First-principles data

Q: What does r2SCAN meta-GGA give for Ga2 Ni1 Rh1 (#123)?
A: The E above hull is 66 meV per atom, the cohesive energy is 4.44 eV/atom, the N(E_F) is 0.35 per eV per atom, the unenhanced Sommerfeld coefficient γ is 3.24 mJ/(mol K²) and the density is 9.71 g cm⁻³.

Task: estimate the r2SCAN meta-GGA result for Mn4 Zn9 (#217).
Answer: E above hull 62 meV per atom, cohesive energy 2.05 eV/atom, N(E_F) 0.38 per eV per atom, unenhanced Sommerfeld coefficient γ 11.8 mJ/(mol K²) and density 7.21 g cm⁻³

Task: estimate the r2SCAN meta-GGA result for C2 Hf3 Sb1 (#194).
Answer: E above hull 4 meV per atom, cohesive energy 7.07 eV/atom, N(E_F) 0.32 per eV per atom, unenhanced Sommerfeld coefficient γ 4.56 mJ/(mol K²), density 12.04 g cm⁻³ and DFT+SOC formation energy -0.928 eV/atom

Q: What does r2SCAN meta-GGA give for tetragonal yttrium digermanate (Y2Ge2O7)?
A: The phonon entropy at 50 K is 11 J/(mol K), the phonon entropy at 100 K is 51 J/(mol K), the phonon entropy at 200 K is 138 J/(mol K), the phonon entropy at 298 K is 211 J/(mol K), the phonon entropy at 600 K is 373 J/(mol K) and the phonon entropy at 1000 K is 505 J/(mol K).

Task: estimate the PBEsol+DMFT result for TiCoSi (Pnma) (at 2 GPa).
Answer: Sommerfeld constant 7.344 mJ/(mol K²)

Q: What does r2SCAN meta-GGA give for Ge2 Mn3 Sr1 (#194)?
A: The E above hull is 58 meV per atom, the cohesive energy is 3.58 eV/atom, the N(E_F) is 0.34 per eV per atom, the unenhanced Sommerfeld coefficient γ is 4.80 mJ/(mol K²) and the density is 5.50 g cm⁻³.

Task: estimate the PBEsol+DMFT result for FeSn (P6/mmm) (on the lattice of FeGe).
Answer: Sommerfeld constant 29.98 mJ/(mol K²)

Task: estimate the r2SCAN meta-GGA result for Ni1 Se1 Sn1 (#29).
Answer: E above hull 15 meV per atom, cohesive energy 3.83 eV/atom, N(E_F) 0.12 per eV per atom, unenhanced Sommerfeld coefficient γ 0.87 mJ/(mol K²), density 7.65 g cm⁻³ and DFT+SOC formation energy -0.346 eV/atom

Q: What does r²SCAN, harmonic give for zircon-type scandium orthoarsenate (ScAsO4) (#141)?
A: The upper-to-lower edge frequency ratio of the lowest phonon band gap (r2SCAN, 1 if no gap) is 1.45, the zero-point energy E_ZP from r2SCAN phonons is 76.9 meV per atom and the S_vib(298 K, r2SCAN) is 103.2 J/(mol K).

Task: estimate the r2SCAN meta-GGA result for Be1 Sb2 Sn1 (#122).
Answer: frequency of the lowest Γ-point optical mode (negative values denote imaginary frequencies) 60.36 cm^-1, coefficient of linear expansion at 300 K averaged over the three principal axes 5.991 ×10⁻⁶ K⁻¹, overall Grueneisen parameter (T = 300 K) 0.709, heat capacity at 300 K under constant pressure 89.96 J/(mol K) and entropy at 298.15 K 136.56 J/(mol K)

Task: estimate the PBEsol+DMFT result for Sc2RuPt (P4/mmm).
Answer: Sommerfeld constant 2.540 mJ/(mol K²)

Task: estimate the r2SCAN meta-GGA result for iron monoboride (FeB) (#141).
Answer: E above hull 8 meV per atom, cohesive energy 5.69 eV/atom, N(E_F) 0.42 per eV per atom, unenhanced Sommerfeld coefficient γ 1.98 mJ/(mol K²) and density 6.78 g cm⁻³
Experimentally, FeB (Pnma) has a Sommerfeld coefficient of 10.33 mJ/(mol K²) and a density of 6.75 g/cm³.

Q: What does r2SCAN meta-GGA give for H1 Pd3 Tl1 (#221)?
A: The density ρ at T = 300 K is 12.38 g cm⁻³, the B_static is 150 GPa, the modulus of hydrostatic compression at a temperature of 0 K is 142 GPa, the modulus of hydrostatic compression at a temperature of 300 K is 131 GPa, the heat capacity at constant pressure (T = 300 K) is 126.5 J/(mol K) and the specific heat capacity at 300 K is 0.241 J g⁻¹ K⁻¹.

Q: What does r²SCAN+U give for quadruple perovskite GdCu3Fe4O12?
A: The phonon entropy at 50 K is 16 J/(mol K), the phonon entropy at 100 K is 74 J/(mol K), the phonon entropy at 200 K is 224 J/(mol K), the phonon entropy at 298 K is 360 J/(mol K), the phonon entropy at 600 K is 660 J/(mol K) and the phonon entropy at 1000 K is 902 J/(mol K).

Task: estimate the r2SCAN meta-GGA result for Au1 Mg2 Zn1 (#63).
Answer: E above hull 5 meV per atom, cohesive energy 2.48 eV/atom, N(E_F) 0.24 per eV per atom, unenhanced Sommerfeld coefficient γ 2.24 mJ/(mol K²), density 7.21 g cm⁻³ and DFT+SOC formation energy -0.419 eV/atom

Q: What does r2SCAN meta-GGA give for Co1 Ga2 Se4 (#82)?
A: The Cv (T = 50 K) is 55.3 J/(mol K), the Cv (T = 100 K) is 111.3 J/(mol K), the Cv (T = 200 K) is 153.3 J/(mol K), the Cv (T = 298 K) is 164.5 J/(mol K), the Cv (T = 600 K) is 172.2 J/(mol K) and the Cv (T = 1000 K) is 173.6 J/(mol K).

Task: estimate the PET-OMAD-S (machine-learned potential) result for Nb1 W3 (#71).
Answer: frequency of the lowest Γ-point optical mode (negative values denote imaginary frequencies) 142.7 cm^-1, coefficient of linear expansion at 300 K averaged over the three principal axes 4.944 ×10⁻⁶ K⁻¹, overall Grueneisen parameter (T = 300 K) 1.569, heat capacity at 300 K under constant pressure 95.16 J/(mol K) and entropy at 298.15 K 131.12 J/(mol K)

Q: What does r2SCAN meta-GGA give for BaAlH5 (Pna21)?
A: The phonon entropy at 50 K is 11.9 J/(mol K), the phonon entropy at 100 K is 30.8 J/(mol K), the phonon entropy at 200 K is 63.0 J/(mol K), the phonon entropy at 298 K is 89.6 J/(mol K), the phonon entropy at 600 K is 161.7 J/(mol K) and the phonon entropy at 1000 K is 233.8 J/(mol K).

Task: estimate the PBEsol+DMFT result for IrNi5 (Cmmm) (-0.75% biaxial strain in the (010) plane).
Answer: Sommerfeld constant 41.202 mJ/(mol K²)

Task: estimate the r2SCAN meta-GGA result for O5 Sc2 Ti1 (#62).
Answer: phonon entropy at 50 K 7.2 J/(mol K), phonon entropy at 100 K 30.4 J/(mol K), phonon entropy at 200 K 88.8 J/(mol K), phonon entropy at 298 K 142.4 J/(mol K), phonon entropy at 600 K 261.6 J/(mol K) and phonon entropy at 1000 K 358.4 J/(mol K)

Q: What does r²SCAN+rVV10 give for Au1 Ce2 S4 (#12)?
A: The E above hull is 59 meV per atom, the cohesive energy is 5.27 eV/atom, the N(E_F) is 1.07 per eV per atom, the unenhanced Sommerfeld coefficient γ is 17.64 mJ/(mol K²), the density is 5.68 g cm⁻³ and the DFT+SOC formation energy is -1.723 eV/atom.

Task: estimate the DFT (PBEsol) result for diindium pentatelluride (In2Te5) (#87).
Answer: frequency of the lowest Γ-point optical mode (negative values denote imaginary frequencies) 39.38 cm^-1, coefficient of linear expansion at 300 K averaged over the three principal axes 11.38 ×10⁻⁶ K⁻¹, linear thermal expansivity normal to the c-axis at 300 K 9.684 ×10⁻⁶ K⁻¹, linear expansion coefficient α_∥c at 300 K 14.77 ×10⁻⁶ K⁻¹, overall Grueneisen parameter (T = 300 K) 0.550 and heat capacity at 300 K under constant pressure 171.71 J/(mol K)

Task: estimate the PBEsol+DMFT result for TaCoAl (P-62m).
Answer: Sommerfeld constant 3.582 mJ/(mol K²)

Task: estimate the r2SCAN meta-GGA result for Sc3Ge2 (P4/mbm).
Answer: E above hull 84 meV per atom, cohesive energy 4.81 eV/atom, N(E_F) 0.89 per eV per atom, unenhanced Sommerfeld coefficient γ 10.45 mJ/(mol K²) and density 4.65 g cm⁻³

Q: What does r2SCAN meta-GGA give for Fe2 Sc1 Zr1 (#225)?
A: The E above hull is 205 meV per atom, the cohesive energy is 4.72 eV/atom, the N(E_F) is 1.12 per eV per atom, the unenhanced Sommerfeld coefficient γ is 10.56 mJ/(mol K²) and the density is 6.28 g cm⁻³.

Task: estimate the PBEsol+DMFT result for hcp columbium (Nb).
Answer: Sommerfeld constant 3.778 mJ/(mol K²)
As measured, Nb (bcc, Im-3m) has a Sommerfeld coefficient of 7.8 mJ/(mol K²).

Task: estimate the r²SCAN+rVV10 result for amorphous silicon boron magnesium oxynitride (B/(Si+B+Mg) = 0.13, Mg/(Si+B+Mg) = 0.08, N/(N+O) = 0.59) (remark: a learned potential made the glass).
Answer: lattice vibrational entropy at 300 K 1.36 k_B per atom and energy of zero-point motion 110 meV per atom

Q: What does PBEsol+DMFT give for In1 Mn1 Ti2 (#123)?
A: The Sommerfeld constant is 5.776 mJ/(mol K²).

Task: estimate the r2SCAN meta-GGA result for Cu1 Ga8 Pd2 (#12).
Answer: E above hull 59 meV per atom, cohesive energy 3.39 eV/atom, N(E_F) 0.23 per eV per atom, unenhanced Sommerfeld coefficient γ 6.1 mJ/(mol K²) and density 7.41 g cm⁻³

Task: estimate the r²SCAN, harmonic result for PtS (P42/m).
Answer: upper-to-lower edge frequency ratio of the lowest phonon band gap (r2SCAN, 1 if no gap) 1.93, zero-point energy E_ZP from r2SCAN phonons 45.3 meV per atom and S_vib(298 K, r2SCAN) 55.0 J/(mol K)
Measurements on PtS (P42/mmc) find a standard entropy of 55.1 J/(mol K) (298 K).

Task: estimate the r2SCAN meta-GGA result for As1 Ga1 Sc4 Te2 (#10).
Answer: E above hull 60 meV per atom, cohesive energy 4.52 eV/atom, N(E_F) 0.27 per eV per atom, unenhanced Sommerfeld coefficient γ 5.04 mJ/(mol K²), density 5.17 g cm⁻³ and DFT+SOC formation energy -1.223 eV/atom

Q: What does r2SCAN meta-GGA give for ScNiIrIn (F-43m)?
A: The E above hull is 90 meV per atom, the cohesive energy is 5.13 eV/atom, the N(E_F) is 0.57 per eV per atom, the unenhanced Sommerfeld coefficient γ is 5.32 mJ/(mol K²), the density is 10.65 g cm⁻³ and the DFT+SOC formation energy is -0.571 eV/atom.